First-principles data

crystal & symmetry & functional & result \\
\hline
ordered Mg$_{0.75}$Zn$_{0.25}$Te & P-43m & r2SCAN0 & computed least direct gap 3.76 eV; computed band gap with spin-orbit coupling 3.47 eV; density 4.19 g/cm³; energy above competing phases 14 meV/atom \\
Mg2ZrNbN4 & P2/m & r2SCAN & states at the Fermi level per eV per atom of its element (Zr 4d) 0.28; states at the Fermi level per eV per atom of its element (Nb 4d) 0.89; states at the Fermi level per eV per atom of its element (N 2p) 0.12 \\
nordenskiöldine (CaSn(BO$_{3}$)$_{2}$) & - & HSE06 & computed band gap 5.9 eV \\
HfPt2Zn & I4/mmm & r2SCAN & formation energy -1.0 eV/atom \\
ScV$_{5}$Ge$_{5}$ & C2/m & r2SCAN & volume 15 Å³/atom \\
Ti$_{3}$Mo & Fm-3m & r2SCAN & site moments (Mo) -0.51 μB \\
ordered ZrTe$_{0.5}$S$_{1.5}$ & C2/m & HSE06 & computed layer band gap 0.56 eV \\
La$_{3}$CuGa$_{2}$ & P4/mmm & PET-OMat-S (machine-learned potential) & volume 26 Å³/atom \\